DFT results

Task: estimate the r2SCAN result for orthorhombic Ba4 Ga1 Pd3 (Pmm2).
Answer: energy above the hull (EAH) 44 meV atom⁻¹, crystal binding energy relative to isolated atoms 3.45 eV atom⁻¹, density of states at the Fermi level 0.58 per eV per atom, Sommerfeld parameter γ from the bare DOS at EF 10.88 mJ/(mol K²) and density 6.03 g/cc

Q: What does r2SCAN give for YAlSi (I41md)?
A: The energy above the hull (EAH) is 0.0 meV atom⁻¹, the crystal binding energy relative to isolated atoms is 4.80 eV atom⁻¹, the density of states at the Fermi level is 0.07 per eV per atom, the Sommerfeld parameter γ from the bare DOS at EF is 0.48 mJ/(mol K²) and the density is 3.93 g/cc.

Q: What does r2SCAN give for tetragonal Cu1 Ga10 La2 (I4/mmm)?
A: The energy above the hull (EAH) is 0.0 meV atom⁻¹, the crystal binding energy relative to isolated atoms is 3.58 eV atom⁻¹, the density of states at the Fermi level is 0.22 per eV per atom, the Sommerfeld parameter γ from the bare DOS at EF is 6.6 mJ/(mol K²) and the density is 6.88 g/cc.

Task: estimate the r2SCAN result for Ba5Al2Si7 (C2/m).
Answer: energy above the hull (EAH) 0.0 meV atom⁻¹, crystal binding energy relative to isolated atoms 4.05 eV atom⁻¹, density of states at the Fermi level 0.35 per eV per atom, Sommerfeld parameter γ from the bare DOS at EF 11.5 mJ/(mol K²) and density 3.95 g/cc

Q: What does PBEsol+DMFT give for hexagonal Hf6 Sb2 V1 (P6̄2m)?
A: The Sommerfeld parameter γ is 17.775 mJ/(mol K²).

Q: What does r2SCAN give for monoclinic O4 Pu1 Sr1 (C2/m)?
A: The heat capacity Cv at 50 K is 20.4 J/(mol K), the heat capacity Cv at 100 K is 52.8 J/(mol K), the heat capacity Cv at 200 K is 99.0 J/(mol K), the heat capacity Cv at 298 K is 120.6 J/(mol K), the heat capacity Cv at 600 K is 141.0 J/(mol K) and the heat capacity Cv at 1000 K is 146.4 J/(mol K).

Q: What does r²SCAN+rVV10 give for orthorhombic La5 Ru1 Te2 (Pbam)?
A: The energy above the hull (EAH) is 0.0 meV atom⁻¹, the crystal binding energy relative to isolated atoms is 5.15 eV atom⁻¹, the density of states at the Fermi level is 0.66 per eV per atom, the Sommerfeld parameter γ from the bare DOS at EF is 12.40 mJ/(mol K²), the density is 7.12 g/cc and the formation energy with SOC is -1.042 eV atom⁻¹.

Q: What does r2SCAN give for tetragonal Ca1 Ni1 Rh1 Si2 (I4̄m2)?
A: The energy above the hull (EAH) is 34 meV atom⁻¹, the crystal binding energy relative to isolated atoms is 5.12 eV atom⁻¹, the density of states at the Fermi level is 0.55 per eV per atom, the Sommerfeld parameter γ from the bare DOS at EF is 6.55 mJ/(mol K²) and the density is 5.40 g/cc.

Task: estimate the r2SCAN result for NiCu4Au5 (P4/mmm).
Answer: energy above the hull (EAH) 28 meV atom⁻¹, crystal binding energy relative to isolated atoms 3.75 eV atom⁻¹, density of states at the Fermi level 0.35 per eV per atom, Sommerfeld parameter γ from the bare DOS at EF 8.1 mJ/(mol K²), density 14.97 g/cc and formation energy with SOC -0.035 eV atom⁻¹

Task: estimate the PBEsol+DMFT result for hexagonal ordered Ta₀.₅Nb₀.₅C (P6̄m2) (P = 5 GPa).
Answer: Sommerfeld parameter γ 1.720 mJ/(mol K²)

Task: estimate the r²SCAN, harmonic, at constant volume result for trigonal Al1 Mo1 Si1 (P3₂12).
Answer: harmonic heat capacity CV at 298 K (r2SCAN) 64.2 J/(mol K)

Q: What does PBEsol+DMFT give for orthorhombic Al5 Co6 Ga1 (Cmmm)?
A: The Sommerfeld parameter γ is 14.56 mJ/(mol K²).

Q: What does r²SCAN+rVV10 give for rhombohedral La8 P3 S1 Te4 (R3̄m)?
A: The energy above the hull (EAH) is 0.0 meV atom⁻¹, the crystal binding energy relative to isolated atoms is 5.58 eV atom⁻¹, the density of states at the Fermi level is 0.39 per eV per atom, the Sommerfeld parameter γ from the bare DOS at EF is 14.9 mJ/(mol K²), the density is 6.00 g/cc and the formation energy with SOC is -1.976 eV atom⁻¹.

Task: estimate the r2SCAN result for tetragonal Au2 F8 Sr1 (I4̄).
Answer: heat capacity Cv at 50 K 74 J/(mol K), heat capacity Cv at 100 K 136 J/(mol K), heat capacity Cv at 200 K 201 J/(mol K), heat capacity Cv at 298 K 231 J/(mol K), heat capacity Cv at 600 K 262 J/(mol K) and heat capacity Cv at 1000 K 270 J/(mol K)

Q: What does r²SCAN+rVV10 give for C28H18Eu2N4O16S2 (P-1)?
A: The energy above the hull (EAH) is 177 meV atom⁻¹, the crystal binding energy relative to isolated atoms is 5.41 eV atom⁻¹, the density of states at the Fermi level is 0.13 per eV per atom, the Sommerfeld parameter γ from the bare DOS at EF is 22.4 mJ/(mol K²) and the density is 2.46 g/cc.

Task: estimate the r2SCAN result for monoclinic Fe1 Se1 Y3 (P2₁/m).
Answer: energy above the hull (EAH) 86 meV atom⁻¹, crystal binding energy relative to isolated atoms 4.64 eV atom⁻¹, density of states at the Fermi level 0.52 per eV per atom, Sommerfeld parameter γ from the bare DOS at EF 6.10 mJ/(mol K²) and density 5.33 g/cc

Q: What does r²SCAN, harmonic, at constant volume give for hexagonal Ge1 Ta2 V3 (P6₃/mmc)?
A: The harmonic heat capacity CV at 298 K (r2SCAN) is 138.6 J/(mol K).

Task: estimate the r2SCAN result for tetragonal F1 O10 Rb2 Sc1 Si4 (I4/m).
Answer: 50 K vibrational entropy 32 J/(mol K), 100 K vibrational entropy 101 J/(mol K), 200 K vibrational entropy 234 J/(mol K), 298 K vibrational entropy 344 J/(mol K), 600 K vibrational entropy 592 J/(mol K) and 1000 K vibrational entropy 801 J/(mol K)

Task: estimate the r2SCAN result for rhombohedral La1 Ni17 Sc1 (R3m).
Answer: energy above the hull (EAH) 38 meV atom⁻¹, crystal binding energy relative to isolated atoms 4.71 eV atom⁻¹, density of states at the Fermi level 1.07 per eV per atom, Sommerfeld parameter γ from the bare DOS at EF 47.7 mJ/(mol K²) and density 8.42 g/cc

Q: What does r²SCAN+U+rVV10 give for LiNiBr4 (P21/c)?
A: The energy above the hull (EAH) is 121 meV atom⁻¹, the density of states at the Fermi level is 0.22 per eV per atom, the Sommerfeld parameter γ from the bare DOS at EF is 3.06 mJ/(mol K²) and the density is 4.55 g/cc.

Q: What does r2SCAN give for hexagonal Ge6 V6 Y1 (P6/mmm)?
A: The energy above the hull (EAH) is 0.0 meV atom⁻¹, the crystal binding energy relative to isolated atoms is 4.73 eV atom⁻¹, the density of states at the Fermi level is 0.28 per eV per atom, the Sommerfeld parameter γ from the bare DOS at EF is 8.6 mJ/(mol K²) and the density is 6.92 g/cc.

Q: What does r2SCAN give for cubic Cr2 In1 S4 (Fd3̄m)?
A: The energy above the hull (EAH) is 22 meV atom⁻¹, the crystal binding energy relative to isolated atoms is 3.95 eV atom⁻¹, the density of states at the Fermi level is 0.31 per eV per atom, the Sommerfeld parameter γ from the bare DOS at EF is 5.11 mJ/(mol K²) and the density is 4.12 g/cc.

Q: What does r²SCAN+rVV10 give for amorphous silicon zinc oxide (Si₀.₆₈Zn₀.₃₂O₁.₆₈) (remark: a learned potential made the glass)?
A: The phonon entropy at 300 K is 2.01 k_B per atom and the zero-point vibrational energy is 93.3 meV atom⁻¹.

Q: What does PBEsol+DMFT give for hexagonal Au3 Co2 Ti3 (P6̄2m)?
A: The Sommerfeld parameter γ is 20.136 mJ/(mol K²).